First-principles data

Compound; Space group; Theory; Result
CsTl2WCl8; #10; r²SCAN+U+rVV10 shifted to the HSE06 gap; "refractive index at long wavelengths 2.21; electronic permittivity 4.89; refractive index at 589 nm 2.04; birefringence at long wavelengths 0.395; birefringence at 589 nm 0.175; onset of direct absorption at 1 per μm 1.31 eV"
BaAg2SnSeS3; #1; r²SCAN+rVV10 shifted to the HSE06 gap; "refractive index at long wavelengths 2.51; electronic permittivity 6.29; refractive index at 589 nm 2.73; birefringence at long wavelengths 0.170; birefringence at 589 nm 0.244; onset of direct absorption at 1 per μm 2.52 eV"
RbTlGeSe2S; #12; r²SCAN+rVV10 shifted to the HSE06 gap; "refractive index at long wavelengths 2.42; electronic permittivity 5.86; refractive index at 589 nm 2.66; birefringence at long wavelengths 0.206; birefringence at 589 nm 0.258; onset of direct absorption at 1 per μm 2.62 eV"
NpIBr6; #12; r²SCAN+rVV10 shifted to the HSE06 gap; "refractive index at long wavelengths 2.19; electronic permittivity 4.78; refractive index at 589 nm 2.49; birefringence at long wavelengths 0.612; birefringence at 589 nm 0.914; onset of direct absorption at 1 per μm 1.69 eV"
LiHg2AlS4; I-4; r²SCAN shifted to the HSE06 gap; "refractive index at long wavelengths 2.38; electronic permittivity 5.66; refractive index at 589 nm 2.57; birefringence at long wavelengths 0.057; birefringence at 589 nm 0.073; onset of direct absorption at 1 per μm 2.51 eV"
C7H9NO; P21/c; r²SCAN+rVV10 shifted to the HSE06 gap; "refractive index at long wavelengths 1.73; electronic permittivity 2.99; refractive index at 589 nm 1.77; birefringence at long wavelengths 0.224; birefringence at 589 nm 0.255; Abbe number 22"
RbK2Mn2F7; #139; r²SCAN+U shifted to the HSE06 gap; "refractive index at long wavelengths 1.46; electronic permittivity 2.14; refractive index at 589 nm 1.47; birefringence at long wavelengths 0.001; birefringence at 589 nm 0.002; Abbe number 79"
K2Ga3; I4/mmm; r²SCAN shifted to the HSE06 gap; "refractive index at long wavelengths 3.91; electronic permittivity 15.3; refractive index at 589 nm 5.03; birefringence at long wavelengths 0.352; birefringence at 589 nm 0.682; onset of direct absorption at 1 per μm 0.97 eV"